{"formula": "rock-salt LaS", "xc": "PBE", "conventional cell volume (Z = 4) [Å³]": 203.1}
{"formula": "Mg6Ag5In", "sg": "Immm", "xc": "r2SCAN", "unit cell volume [Å³]": 448.1, "number of atoms in the cell": 24}
{"formula": "Y2CoNiGa4", "sg": "Amm2", "xc": "r2SCAN", "unit-cell volume [Å³]": 274.9, "number of formula units Z": 2}
{"formula": "ZrTaV2Se6", "sg": "P2_1", "xc": "r2SCAN+rVV10", "cell volume V (Z = 6) [Å³]": 1237}